{"compound": "LaAcC4", "space_group": "C2/m", "method": "PBEsol, quasi-harmonic to first order, at constant pressure", "isobaric heat capacity C_p at 300 K (PBEsol) [J/(mol K)]": 121.2}
{"compound": "CuIr", "space_group": "P4/mmm, No. 123", "method": "DFT-PBEsol", "lowest zone-center optical phonon frequency (negative if imaginary) [cm⁻¹]": 167.5, "mean coefficient of linear thermal expansion at T = 300 K [ppm/°C]": 10.57, "Grüneisen γ(300 K)": 2.524, "constant-pressure heat capacity at 300 K [J/(mol K)]": 50.68, "S(298.15 K) [J/(mol K)]": 73.74}
{"compound": "CsCaInSe3", "space_group": "Cmcm, No. 63", "system": "element: Cs", "method": "a learned potential, harmonic, on a structure that the potential relaxed and DFT didn't", "edge ratio ν_high/ν_low of the lowest-lying vibrational band gap predicted by an ML potential (1 for a gapless spectrum)": 1.07, "zero-point energy from a machine-learned potential [meV/atom]": 23.3, "MLIP vibrational entropy S_vib at 298 K [J/(mol K)]": 255.6, "centroid of the Cs partial VDOS from a machine-learned force field (MLFF) [cm⁻¹]": 52}
{"compound": "Ac3SbSe3", "space_group": "R3c", "method": "PBEsol, harmonic, at constant volume", "harmonic C_v(298 K) from PBEsol [J/(mol K)]": 170.8}
{"compound": "SiC", "space_group": "P3m1, No. 156", "method": "DFT-PBEsol", "S(298.15 K) [J/(mol K)]": 16.676, "measured": "SiC (α, P63mc): standard entropy = 16.6 J/(mol K) (298 K)"}
{"compound": "KAcPoTe", "space_group": "P-6m2, No. 187", "method": "PBEsol, quasi-harmonic to first order, at constant pressure", "isobaric heat capacity C_p at 300 K (PBEsol) [J/(mol K)]": 100.8}
{"compound": "Al3Ag", "space_group": "P4/mmm, No. 123", "method": "PET-OMAD-S (machine-learned potential)", "lowest zone-center optical phonon frequency (negative if imaginary) [cm⁻¹]": 79.46, "mean coefficient of linear thermal expansion at T = 300 K [ppm/°C]": 19.96, "basal-plane linear expansion coefficient α_⊥ at 300 K [ppm/°C]": 21.98, "linear thermal expansivity along c at 300 K [ppm/°C]": 15.93, "Grüneisen γ(300 K)": 2.264, "constant-pressure heat capacity at 300 K [J/(mol K)]": 96.52}
{"compound": "ordered Rb0.25K0.75Cl", "space_group": "Pm-3m, No. 221", "method": "PET-OMAD-S (machine-learned potential)", "mean coefficient of linear thermal expansion at T = 300 K [ppm/°C]": 40.29, "Grüneisen γ(300 K)": 1.668, "constant-pressure heat capacity at 300 K [J/(mol K)]": 51.72, "S(298.15 K) [J/(mol K)]": 87.96}
{"compound": "Hf6Ni8Ir8Si7", "space_group": "Fm-3m", "method": "PET-OMAD, quasi-harmonic to first order, at constant pressure (on a structure that the potential relaxed and DFT didn't)", "constant-pressure heat capacity at 300 K from a machine-learning potential [J/(mol K)]": 676}
{"compound": "KAuTe", "space_group": "P6_3/mmc, No. 194", "method": "r²SCAN+rVV10, harmonic, at constant volume", "constant-volume heat capacity at 298 K (r2SCAN, harmonic approximation) [J/(mol K)]": 73.5}
{"compound": "fluorite-type PtSn2", "space_group": "Fm-3m", "method": "DFT-PBEsol", "lowest zone-center optical phonon frequency (negative if imaginary) [cm⁻¹]": 130.4, "mean coefficient of linear thermal expansion at T = 300 K [ppm/°C]": 11.69, "Grüneisen γ(300 K)": 2.050, "constant-pressure heat capacity at 300 K [J/(mol K)]": 75.21, "S(298.15 K) [J/(mol K)]": 128.85}
{"compound": "K6PdTe2", "space_group": "P-6", "method": "PBEsol, harmonic", "edge ratio ν_high/ν_low of the lowest-frequency vibrational band gap calculated with PBEsol (1 if no gap opens)": 1, "zero-point vibrational energy calculated with PBEsol [meV/atom]": 15.4, "vibrational entropy at 298 K (PBEsol) [J/(mol K)]": 456.3, "harmonic C_v(298 K) from PBEsol [J/(mol K)]": 221.4}